Simulation summary

monoclinic NbSe4Ta2 (Pm, monoclinic) by r²SCAN → cell volume 306.2 Å³, number of atoms in the cell 14
triclinic FeGa2MnO12Rh4 (P1, triclinic) by r2SCAN+U → conventional cell volume (20 atoms) 205.6 Å³, volume per atom 10.28 Å³
orthorhombic Co2MoTa3 (Fmm2, orthorhombic) by GGA-PBEsol → volume of the conventional unit cell 353.8 Å³, number of atoms in the cell 24, volume per atom 14.74 Å³
Nb3WO6 (R3) by r2SCAN+D3(BJ)-ATM → unit-cell volume (hexagonal axes, Z = 3) 336.8 Å³
cubic Al4NiO8Pd (F-43m, cubic) by GGA-PBEsol → unit cell volume 552.6 Å³, number of formula units Z 4, volume per atom 9.868 Å³
rhombohedral BiCsInK (R3m, rhombohedral) by MACE-MPA-0+D3(BJ) (machine-learned potential) → volume of the unit cell (hexagonal axes) 526.0 Å³, number of atoms in the cell 12
rhombohedral Cu2Li2S4Th (R-3m, rhombohedral) by r²SCAN → unit cell volume (hexagonal axes) 518.4 Å³, number of formula units Z 3
orthorhombic CPTi3 (Cmcm, orthorhombic) by r²SCAN → unit-cell volume 260.8 Å³, number of atoms in the cell 20
hexagonal lanthanum dialuminide (LaAl2) (P6/mmm, hexagonal) by r²SCAN → unit-cell volume (Z = 1) 77.19 Å³
orthorhombic RuTa3 (Immm, orthorhombic) by r²SCAN → unit cell volume (Z = 2) 134.1 Å³, volume per atom 16.76 Å³
orthorhombic GeHf2O8Si (Pmmm, orthorhombic) by SevenNet-l3i5 (machine-learned potential) → volume of the unit cell (12 atoms) 129.4 Å³, volume per atom 10.78 Å³
tetragonal Ag2La2O10Zr3 (I4/mmm, tetragonal) by MACE-MPA-0+D3(BJ) (machine-learned potential) → unit cell volume (Z = 2) 500.4 Å³, volume per atom 14.72 Å³
monoclinic B2Ni3Rh2 (C2/m, monoclinic) by r²SCAN → volume of the conventional unit cell (14 atoms) 140.3 Å³, volume per atom 10.02 Å³
tetragonal AlBaFO4Sr2 (I4/mcm, tetragonal) by SevenNet-l3i5 (machine-learned potential) → cell volume V (36 atoms) 551.2 Å³
monoclinic rubidium tantalate by GGA-PBEsol → unit cell volume 661.8 Å³, number of formula units Z 8, volume per atom 16.55 Å³
triclinic AlCa3Sb4Sc (P1, triclinic) by r²SCAN → cell volume V (Z = 8) 2116 Å³
Ti2WGe6 (C222) by GGA-PBEsol → unit cell volume 273.7 Å³, number of formula units Z 2, volume per atom 15.20 Å³
CuTlTe2 (I-42d) by PET-MAD-S 1.6 (machine-learned potential) → conventional cell volume 501.8 Å³, number of atoms in the cell 16
orthorhombic Al2In3P3Sb2 (Imm2, orthorhombic) by r²SCAN → volume of the conventional unit cell 538.2 Å³, number of formula units Z 2
rhombohedral Ag3AuO2 (R-3m, rhombohedral) by MACE-MPA-0 (machine-learned potential) → cell volume V (hexagonal axes) 335.5 Å³, number of atoms in the cell 18
tetragonal GeIr4Si3Y2 (P-4m2, tetragonal) by r²SCAN → unit cell volume 168.3 Å³, number of formula units Z 1, volume per atom 16.83 Å³
monoclinic MnO4Tl2 (C2/m, monoclinic) by r2SCAN+rVV10 → volume of the conventional unit cell 450.5 Å³, number of formula units Z 4
triclinic Br8RbV2 (P-1, triclinic) by r2SCAN+U+rVV10 → volume of the conventional unit cell 777.7 Å³, number of formula units Z 2
rhombohedral Ga3O12Sc3W (R3, rhombohedral) by HSE → volume of the unit cell (hexagonal axes) 619.8 Å³, number of atoms in the cell 57, volume per atom 10.87 Å³